DFT results

When SiGe (space group Ama2, #40) is calculated with rSCAN, the computed widest gap in the density of states around EF is 0.662 eV and the computed HOMO-LUMO energy gap ΔEHL is 0.662 eV. As measured, Si0.5Ge0.5 (alloy, amorphous) has an optical gap of 1.45 eV (film, hydrogenated a-Si,Ge:H, about 50 at.% Ge, glow discharge, Tauc plot).
We ran PBE0 on Mn substituting for Li (site 2 of 3) in Li6O2ClBr (space group P4/mmm) (1 in 18) (remark: doubtful) and found that its computed widest gap in the density of states around EF is 2.500 eV.
When a neutral N vacancy (site 2 of 6) in InGa2Al3N6 (space group Cm, #8) (calculated in a cell of 36 atoms) is calculated with DFT (PBEsol), the computed widest gap in the density of states around EF is 1.887 eV and the computed HOMO-LUMO energy gap ΔEHL is 0.000 eV.
When NaCuO (space group I4/mmm, #139) is calculated with PBE+D3(BJ), the computed widest gap in the density of states around EF is 1.311 eV and the computed HOMO-LUMO energy gap ΔEHL is 1.311 eV.
When a neutral O vacancy (site 6 of 8) in LiGaMo2O8 (space group P-1, #2) (calculated in a cell of 24 atoms) is calculated with HSE06@PBE, the computed widest gap in the density of states around EF is 2.327 eV and the computed HOMO-LUMO energy gap ΔEHL is 2.249 eV.
We ran DFT (PBEsol) on a neutral Li vacancy (next to 6 Li, 3 N and 1 O) in Li16Nb2N8O (space group R-3) (27-atom cell) and found that its computed widest gap in the density of states around EF is 3.499 eV and its computed HOMO-LUMO energy gap ΔEHL is 0.000 eV.
We ran r2SCAN meta-GGA on a Pb dopant on an In site in tetragonal TlInTe2 (x_Pb = 12.5%) and found that its computed widest gap in the density of states around EF is 0.492 eV and its computed HOMO-LUMO energy gap ΔEHL is 0.000 eV. Measurements on undoped TlInTe2 (I4/mcm) find a band gap of 0.86 eV (indirect).
When a neutral Br vacancy (site 2 of 3) in CsAlBr4 (space group Pnma, #62) (calculated in a cell of 24 atoms) is calculated with PBE+D4, the computed widest gap in the density of states around EF is 2.146 eV and the computed HOMO-LUMO energy gap ΔEHL is 1.083 eV.
We ran r²SCANh on a neutral O vacancy (site 2 of 3) in TiSn3O8 (space group C222) (36-atom cell) and found that its computed widest gap in the density of states around EF is 2.857 eV and its computed HOMO-LUMO energy gap ΔEHL is 2.857 eV.
When SnSi5N8 (space group Pm, #6) is calculated with SCAN, the computed widest gap in the density of states around EF is 3.540 eV and the computed HOMO-LUMO energy gap ΔEHL is 3.540 eV.
When Ge3Si3N8 (space group R3, #146) is calculated with DFT-LDA, the computed widest gap in the density of states around EF is 3.086 eV and the computed HOMO-LUMO energy gap ΔEHL is 3.086 eV.
When a neutral In antisite on the Ga site in In2Ga2Al3P7 (space group I-4m2, #119) (calculated in a cell of 28 atoms) is calculated with HSE06@PBE, the computed widest gap in the density of states around EF is 2.229 eV and the computed HOMO-LUMO energy gap ΔEHL is 2.229 eV.